We ran DFT (r2SCAN) on HfFeIrGa in F-43m, #216 and found that its vibrational entropy at 50 K is 9.6 J/(mol K), its vibrational entropy at 100 K is 39.6 J/(mol K), its vibrational entropy at 200 K is 93.2 J/(mol K), its vibrational entropy at 298 K is 130.0 J/(mol K), its vibrational entropy at 600 K is 197.6 J/(mol K) and its vibrational entropy at 1000 K is 248.0 J/(mol K). When K2SmMoO4(PO4) in Ibca, #73 is calculated with DFT (r2SCAN), the vibrational entropy at 50 K is 36 J/(mol K), the vibrational entropy at 100 K is 105 J/(mol K), the vibrational entropy at 200 K is 221 J/(mol K), the vibrational entropy at 298 K is 309 J/(mol K), the vibrational entropy at 600 K is 498 J/(mol K) and the vibrational entropy at 1000 K is 653 J/(mol K). When Cu8O7 in Cm, #8 is calculated with DFT (r2SCAN), the vibrational entropy at 50 K is 32 J/(mol K), the vibrational entropy at 100 K is 102 J/(mol K), the vibrational entropy at 200 K is 237 J/(mol K), the vibrational entropy at 298 K is 348 J/(mol K), the vibrational entropy at 600 K is 579 J/(mol K) and the vibrational entropy at 1000 K is 762 J/(mol K). When ordered CdTe0.5Se0.5 in R3m, #160 is calculated with r2SCAN+rVV10, the vibrational entropy at 50 K is 20.2 J/(mol K), the vibrational entropy at 100 K is 42.6 J/(mol K), the vibrational entropy at 200 K is 72.8 J/(mol K), the vibrational entropy at 298 K is 92.0 J/(mol K), the vibrational entropy at 600 K is 126.2 J/(mol K) and the vibrational entropy at 1000 K is 151.6 J/(mol K). We ran DFT (r2SCAN) on SrGeF in R-3m and found that its vibrational entropy at 50 K is 9.0 J/(mol K), its vibrational entropy at 100 K is 31.5 J/(mol K), its vibrational entropy at 200 K is 70.8 J/(mol K), its vibrational entropy at 298 K is 97.8 J/(mol K), its vibrational entropy at 600 K is 148.5 J/(mol K) and its vibrational entropy at 1000 K is 186.3 J/(mol K). We ran r2SCAN+rVV10 on Ba2CaAl2P4 in C2/m, #12 and found that its vibrational entropy at 50 K is 27.9 J/(mol K), its vibrational entropy at 100 K is 85.5 J/(mol K), its vibrational entropy at 200 K is 190.8 J/(mol K), its vibrational entropy at 298 K is 268.2 J/(mol K), its vibrational entropy at 600 K is 416.7 J/(mol K) and its vibrational entropy at 1000 K is 529.2 J/(mol K). When V3Sn (Pm-3n) is measured, the standard entropy is 124.7 J/(mol K) (cubic, 298 K). We ran DFT (r2SCAN) on V3Sn in Pm-3n, #223 and found that its vibrational entropy at 50 K is 6.8 J/(mol K), its vibrational entropy at 100 K is 30.4 J/(mol K), its vibrational entropy at 200 K is 79.2 J/(mol K), its vibrational entropy at 298 K is 114.4 J/(mol K), its vibrational entropy at 600 K is 181.6 J/(mol K) and its vibrational entropy at 1000 K is 231.6 J/(mol K). When ScGaO3 in C2/c, #15 is calculated with DFT (r2SCAN), the vibrational entropy at 50 K is 3.5 J/(mol K), the vibrational entropy at 100 K is 17.0 J/(mol K), the vibrational entropy at 200 K is 52.5 J/(mol K), the vibrational entropy at 298 K is 85.5 J/(mol K), the vibrational entropy at 600 K is 159.0 J/(mol K) and the vibrational entropy at 1000 K is 219.5 J/(mol K). We ran r2SCAN+rVV10 on Sc(NH3)Br3 in P-1, #2 and found that its vibrational entropy at 50 K is 37.6 J/(mol K), its vibrational entropy at 100 K is 89.6 J/(mol K), its vibrational entropy at 200 K is 164.8 J/(mol K), its vibrational entropy at 298 K is 216.8 J/(mol K), its vibrational entropy at 600 K is 318.4 J/(mol K) and its vibrational entropy at 1000 K is 400.8 J/(mol K). When ordered Cd0.25Zn0.75O in Pmn21, #31 is calculated with DFT (r2SCAN), the vibrational entropy at 50 K is 4.8 J/(mol K), the vibrational entropy at 100 K is 14.8 J/(mol K), the vibrational entropy at 200 K is 32.8 J/(mol K), the vibrational entropy at 298 K is 47.8 J/(mol K), the vibrational entropy at 600 K is 78.8 J/(mol K) and the vibrational entropy at 1000 K is 103.4 J/(mol K). We ran DFT (r2SCAN) on Li2B2S5 in Cmcm, #63 and found that its vibrational entropy at 50 K is 20.7 J/(mol K), its vibrational entropy at 100 K is 62.1 J/(mol K), its vibrational entropy at 200 K is 142.2 J/(mol K), its vibrational entropy at 298 K is 206.1 J/(mol K), its vibrational entropy at 600 K is 341.1 J/(mol K) and its vibrational entropy at 1000 K is 450.0 J/(mol K). We ran DFT (r2SCAN) on TaO2 in Pbca and found that its vibrational entropy at 50 K is 3.6 J/(mol K), its vibrational entropy at 100 K is 13.8 J/(mol K), its vibrational entropy at 200 K is 37.2 J/(mol K), its vibrational entropy at 298 K is 57.6 J/(mol K), its vibrational entropy at 600 K is 102.3 J/(mol K) and its vibrational entropy at 1000 K is 138.9 J/(mol K). We ran DFT (r2SCAN) on Ag3MnS4 in I-42m, #121 and found that its vibrational entropy at 50 K is 70.4 J/(mol K), its vibrational entropy at 100 K is 141.6 J/(mol K), its vibrational entropy at 200 K is 246.4 J/(mol K), its vibrational entropy at 298 K is 317.6 J/(mol K), its vibrational entropy at 600 K is 452.0 J/(mol K) and its vibrational entropy at 1000 K is 552.0 J/(mol K). When MgMnV(PO4)2F2 in P-1, #2 is calculated with r2SCAN+U, the vibrational entropy at 50 K is 14 J/(mol K), the vibrational entropy at 100 K is 56 J/(mol K), the vibrational entropy at 200 K is 158 J/(mol K), the vibrational entropy at 298 K is 248 J/(mol K), the vibrational entropy at 600 K is 454 J/(mol K) and the vibrational entropy at 1000 K is 632 J/(mol K). We ran r2SCAN+rVV10 on BeIn2Se4 in I-42m, #121 and found that its vibrational entropy at 50 K is 37.1 J/(mol K), its vibrational entropy at 100 K is 95.2 J/(mol K), its vibrational entropy at 200 K is 184.8 J/(mol K), its vibrational entropy at 298 K is 245.7 J/(mol K), its vibrational entropy at 600 K is 361.9 J/(mol K) and its vibrational entropy at 1000 K is 450.1 J/(mol K). We ran DFT (r2SCAN) on MgGe(PO4)2 in C2/m and found that its vibrational entropy at 50 K is 5 J/(mol K), its vibrational entropy at 100 K is 28 J/(mol K), its vibrational entropy at 200 K is 95 J/(mol K), its vibrational entropy at 298 K is 160 J/(mol K), its vibrational entropy at 600 K is 318 J/(mol K) and its vibrational entropy at 1000 K is 456 J/(mol K). We ran DFT (r2SCAN) on UCo2P2 in P4/nmm and found that its vibrational entropy at 50 K is 9.0 J/(mol K), its vibrational entropy at 100 K is 36.0 J/(mol K), its vibrational entropy at 200 K is 90.5 J/(mol K), its vibrational entropy at 298 K is 132.0 J/(mol K), its vibrational entropy at 600 K is 213.5 J/(mol K) and its vibrational entropy at 1000 K is 276.0 J/(mol K). We ran r2SCAN+U on NbVO4 in C2/m, #12 and found that its vibrational entropy at 50 K is 3.6 J/(mol K), its vibrational entropy at 100 K is 19.8 J/(mol K), its vibrational entropy at 200 K is 63.0 J/(mol K), its vibrational entropy at 298 K is 103.2 J/(mol K), its vibrational entropy at 600 K is 191.4 J/(mol K) and its vibrational entropy at 1000 K is 263.4 J/(mol K). We ran DFT (r2SCAN) on ZnIr2Se4 in Fd-3m, #227 and found that its vibrational entropy at 50 K is 18.9 J/(mol K), its vibrational entropy at 100 K is 69.3 J/(mol K), its vibrational entropy at 200 K is 161.0 J/(mol K), its vibrational entropy at 298 K is 224.0 J/(mol K), its vibrational entropy at 600 K is 341.6 J/(mol K) and its vibrational entropy at 1000 K is 429.8 J/(mol K). We ran DFT (r2SCAN) on SrDy2S4 in Pnma and found that its vibrational entropy at 50 K is 25.9 J/(mol K), its vibrational entropy at 100 K is 79.8 J/(mol K), its vibrational entropy at 200 K is 170.1 J/(mol K), its vibrational entropy at 298 K is 233.1 J/(mol K), its vibrational entropy at 600 K is 350.7 J/(mol K) and its vibrational entropy at 1000 K is 438.9 J/(mol K). We ran r2SCAN+rVV10 on PbSe3 in P21/m, #11 and found that its vibrational entropy at 50 K is 46.4 J/(mol K), its vibrational entropy at 100 K is 94.0 J/(mol K), its vibrational entropy at 200 K is 154.4 J/(mol K), its vibrational entropy at 298 K is 192.4 J/(mol K), its vibrational entropy at 600 K is 260.8 J/(mol K) and its vibrational entropy at 1000 K is 311.6 J/(mol K). When AgIn2SbTe2 in Cmc21, #36 is calculated with r2SCAN+rVV10, the vibrational entropy at 50 K is 64.8 J/(mol K), the vibrational entropy at 100 K is 135.6 J/(mol K), the vibrational entropy at 200 K is 228.0 J/(mol K), the vibrational entropy at 298 K is 285.6 J/(mol K), the vibrational entropy at 600 K is 388.8 J/(mol K) and the vibrational entropy at 1000 K is 465.0 J/(mol K). When monoclinic ErO(OH) is calculated with DFT (r2SCAN), the vibrational entropy at 50 K is 4.8 J/(mol K), the vibrational entropy at 100 K is 17.6 J/(mol K), the vibrational entropy at 200 K is 46.8 J/(mol K), the vibrational entropy at 298 K is 72.0 J/(mol K), the vibrational entropy at 600 K is 127.2 J/(mol K) and the vibrational entropy at 1000 K is 172.0 J/(mol K). We ran r2SCAN+rVV10 on InSbSe2 in R-3m and found that its vibrational entropy at 50 K is 38.0 J/(mol K), its vibrational entropy at 100 K is 90.4 J/(mol K), its vibrational entropy at 200 K is 154.4 J/(mol K), its vibrational entropy at 298 K is 193.2 J/(mol K), its vibrational entropy at 600 K is 262.4 J/(mol K) and its vibrational entropy at 1000 K is 313.2 J/(mol K).